Calculated properties

1. CuCdAlS3 [C2221], carriers: holes: HSE06 hybrid DFT m_h* in the lightest direction (HSE06) 1.84 m_0, HSE06 hole effective mass along the heaviest direction 2.14 m_0, assured hole density-of-states effective mass (HSE06) 2.76 m_0, N_v*K* for holes (HSE06) 3.3, assured hole complexity factor calculated with the HSE06 hybrid functional 1.8, smallest HSE06 direct gap between the top two valence bands near the band edge 0.03 eV